First-principles data

With DFT (PBEsol), we obtain for a (110)-oriented surface of PdCoFeMn (space group P4mm, No. 99) (7.7-Å-thick slab) a mean nearest-neighbor separation of 2.416 Å, a distance between the top and bottom atomic planes of the slab of 6.124 Å and a minimum atomic pair distance r_min of 2.266 Å. With DFT (PBEsol), we obtain for SnHgAu2SSe3 (space group Cm, No. 8) (remark: doubtful) a mean nearest-neighbor separation of 2.474 Å. Calculations on a (110)-oriented surface of In2ZnPd3 (space group P4/mmm, No. 123) (11.2-Å-thick slab) with r2SCAN meta-GGA yield a mean nearest-neighbor separation of 2.687 Å, a distance between the top and bottom atomic planes of the slab of 9.450 Å and a minimum atomic pair distance r_min of 2.584 Å. Calculations on Ag2RbFrTe2 (space group P-3m1, No. 164) (sheared by +2.25% between the [11-20] and [1-100] axes) with HSE06 hybrid DFT yield a mean nearest-neighbor separation of 3.159 Å, a minimum first-shell distance around Rb of 3.783 Å and a longest Rb bond length in the first coordination shell of 3.851 Å. With DFT (PBEsol), we obtain for AlRu3Mo4 (space group P4/mmm, No. 123) (with the lattice vectors of Ta4Ru3Al) a mean nearest-neighbor separation of 2.691 Å and an average distance from the Mo site to its 12 nearest neighbors of 2.837 Å. With r2SCAN meta-GGA, we obtain for B20 CoSi (space group P213) (+3% uniaxial strain along [111], other dimensions held) a mean nearest-neighbor separation of 2.307 Å, a minimum first-shell distance around Co of 2.299 Å and a longest Co bond length in the first coordination shell of 2.771 Å. Calculations on Pb4SrSe5 (space group Immm, No. 71) (with the lattice vectors of SrSn4Se5) with HSE06 hybrid DFT yield a mean nearest-neighbor separation of 3.034 Å and an average distance from the Pb site to its 6 nearest neighbors of 3.039 Å. With rVV10, we obtain for a 2D slab of InSbTe2 (space group P21/m, No. 11) (2 layers thick) a mean nearest-neighbor separation of 3.033 Å, a z_max − z_min of the atomic positions of 22.35 Å and an average layer spacing d_avg of 12.82 Å. Calculations on ordered HgSe0.75Te0.25 (space group Pmm2, No. 25) (with the lattice vectors of Cd4Se3Te) with r2SCAN meta-GGA yield a mean nearest-neighbor separation of 2.680 Å and an average distance from the Hg site to its 4 nearest neighbors of 2.703 Å. Calculations on the (110) surface of V3W3N4 (space group P4mm) (4.1 Å film) with r2SCAN meta-GGA yield a mean nearest-neighbor separation of 2.054 Å, a distance between the top and bottom atomic planes of the slab of 3.382 Å and a minimum atomic pair distance r_min of 2.019 Å.